When Mg$_2$S$_5$SeZn$_4$ (space group P3m1) is calculated with MACE-MPA-0 (machine-learned potential), the unit cell volume (Z = 1) is 261.5 Å³.
We ran SevenNet-l3i5 (machine-learned potential) on Al$_2$BiLaO$_6$ (space group I-42m) and found that its volume of the conventional unit cell (Z = 2) is 221.2 Å³.
When Li$_5$Rh$_4$Sc$_4$Sn$_5$TiTl (space group I-4) is calculated with DFT-r2SCAN, the conventional cell volume is 686.0 Å³ and the number of formula units Z is 2.
We ran DFT-PBE on LaNiZn (space group P-62m) and found that its volume of the unit cell is 181.4 Å³, its number of atoms in the cell is 9 and its volume per atom is 20.16 Å³.
We ran r2SCAN+U+rVV10 on Cu$_2$As$_2$O$_7$ (copper pyroarsenate) (space group Fdd2) and found that its conventional cell volume is 1044 Å³ and its number of atoms in the cell is 88.
When As$_2$Se$_3$ (arsenic triselenide) (space group C2/m) is calculated with DFT-r2SCAN, the volume of the unit cell (Z = 4) is 511.2 Å³.
When BaScBr5 (space group C2/c) is calculated with r2SCAN+rVV10, the unit cell volume is 877.2 Å³, the number of formula units Z is 4 and the volume per atom is 31.33 Å³.
When HfTe$_5$ (hafnium pentatelluride) (space group Cmcm) is calculated with DFT-r2SCAN, the unit-cell volume is 848.4 Å³ and the number of atoms in the cell is 24.
When BaBi$_6$Y$_5$ (space group C2/m) is calculated with r2SCAN+rVV10, the unit-cell volume is 793.9 Å³ and the number of formula units Z is 2.
When Rb$_2$CrCl$_4$ (rubidium tetrachlorochromate(II)) (space group Cmce) is calculated with DFT-PBE, the conventional cell volume is 845.6 Å³, the number of formula units Z is 4 and the volume per atom is 30.20 Å³.
When MgRuSn$_4$ (space group I4/mcm) is calculated with DFT-r2SCAN, the cell volume V (Z = 4) is 519.6 Å³ and the volume per atom is 21.65 Å³.
We ran DFT-r2SCAN on BeNi$_2$Si (space group P4/mmm) and found that its unit-cell volume (Z = 1) is 39.28 Å³.